Within r2SCAN+U, SrCaCoP2O8 in P-1, #2 (at 300 K) is found to have a lattice thermal conductivity (a) of 1.9 W/(m K), a lattice thermal conductivity (b) of 2.1 W/(m K) and a lattice thermal conductivity (c) of 1.9 W/(m K). B2NP in Pmn21, #31 was studied in GW (G0W0 from HSE06), where its calculated band gap equals 1.4 eV. CoY3 in Pnma, #62 was studied in r2SCAN, where its work of adhesion to MgO(001) by r2SCAN equals 0.66 J/m², its energy of the interface with MgO(001) by r2SCAN equals 1.44 J/m² and its wetting ratio with MgO(001) by r2SCAN equals 0.33. Al3K2CsF12 in R-3m, #166 was studied in r2SCAN, where its electrons per atom (filled shells, F 2p) equals 5.7 and its band centre from the valence band top (filled shells, F 2p) equals -1.92 eV.